Within r²SCAN with HSE06's opening, amorphous SiO2/largely crystalline HfO2 with an oxide layer of 75% Sr and 25% Li (remark: a learned potential made the glass) is found to have a calculated slab band gap of 4.867 eV. Within r²SCAN with HSE06's opening, an a-SiO₂/mostly crystalline HfO₂ interface with a 75/25 Pr/Gd mixed-oxide layer (remark: a learned potential made the glass; 4f levels left out) is found to have a calculated slab band gap of 5.091 eV. Within r²SCAN with HSE06's opening, a-SiO₂/largely crystalline HfO₂ with a mixed BaO_x–LaO_x layer (50% Ba, 50% La, dose 3.6×10¹⁴ cations/cm²) (remark: a learned potential made the glass; this method failed its lab check) is found to have a calculated slab band gap of 4.935 eV. an a-SiO₂/mostly crystalline HfO₂ interface with a 75/25 Zr/Pm mixed-oxide layer was studied in r²SCAN with HSE06's opening (remark: a learned potential made the glass; 4f levels left out), where its calculated slab band gap equals 5.012 eV.